DFT results

Formula  Symmetry  Method  Nearest-neighbour Co–O distance [Å]  Nearest-neighbour Cd–O distance [Å]
Cd2CoO4  P21/c  r2SCAN+U  1.86  2.28